Within r2SCAN, SrCaIr₂ (space group Amm2) is found to have a Sr-site Vzz of 3.52 ×10²¹ V/m², an electric field gradient asymmetry η at the strontium nucleus of 0.19, a magnitude of CQ(Sr) of 25.9 MHz, a highest ν_NQR(Sr) of 4.31 MHz, a Ca-site Vzz of 2.18 ×10²¹ V/m² and an electric field gradient asymmetry η at the calcium nucleus of 0.41. Within r2SCAN, Fe₄CoRh (space group C2/m) (remark: metallic, and in good metals electrons carry most of the heat) is found to have a B/G ratio of 2.13, a P-wave velocity VP of 6.04 km s⁻¹, a shear wave velocity of 3.25 km s⁻¹, a mean acoustic wave velocity of 3.63 km s⁻¹, a T_Debye of 469 K and a minimum lattice thermal conductivity of 1.3 W/mK. Within r2SCAN, Li₆S₂Se (space group I4/mmm) (remark: without LO-TO splitting) is found to have a highest Γ-point phonon frequency of 484 1/cm. ScIn₂S₄ (space group Imma) was studied in PBEsol, where its average volume per atom equals 22.9 Å³ per atom. C₆H₁₂Cl₂GeSe₂ (space group Cmc2₁) was studied in r2SCAN+rVV10, where its hydrostatic pressure coefficient of the energy gap equals -150 meV/GPa, its calculated slope of Eg versus the natural logarithm of volume equals 1.82 eV, its calculated rate of change of the minimum vertical gap with the natural logarithm of volume equals 1.34 eV and its bulk modulus equals 12.1 GPa. Within r2SCAN+rVV10 and r2SCAN, CaGa₂Se₄ (space group Cccm) is found to have a Froehlich coupling parameter of the electron polaron of 0.985, a polaron binding energy for electrons of 28 meV, a polaronic electron mass of 0.43 mₑ and an average longitudinal optical (LO) phonon energy of 28 meV. Within r2SCAN, K₂SnP₂O₇ (space group P2₁/c) is found to have a calculated direct band gap of 4.66 eV and a calculated band gap in the presence of spin-orbit coupling of 4.58 eV. Within r2SCAN+rVV10, MgSc₃FeCo (space group I4/mmm) (remark: doubtful: the cells may be in different spin or electronic states, so their differences needn't come from the stated change) is found to have a mean density of states in a window of roughly ±0.4 eV centred on EF of 0.456 states/eV per atom and a MgSc₃Co₂–MgSc₃Fe₂ mixing energy (P4/mmm endmembers as reference) of 18.65 meV per atom. Within r2SCAN, ScNi2Al (space group Fm-3m) is found to have a g(EF) of 0.54 per eV per atom. MnRhTeO₆ (space group P3̄1c) (temp. 300 K) was studied in r2SCAN+U (remark: metallic, and in good metals electrons carry most of the heat; the lattice part leaves out scattering by electrons, so may be too high), where its a-axis phonon thermal conductivity κph equals 13 W/mK, its κ_lat (b axis) equals 13 W/mK and its c-axis lattice thermal conductivity equals 5.3 W/mK. Within r2SCAN+rVV10, HfZr₂Bi₃ (space group Cmcm) is found to have a C11 of 127 GPa, a C12 of 57.3 GPa, a C13 of 78.9 GPa, a C22 of 185 GPa, a C23 of 41.3 GPa and a C33 of 193 GPa. Within r2SCAN with HSE06 band edges, substitutional tin on the bismuth site in Bi₂MgO₄ (space group C2/m) is found to have an emission FWHM at 300 K for hole capture in charge state -1 of 0.58 eV.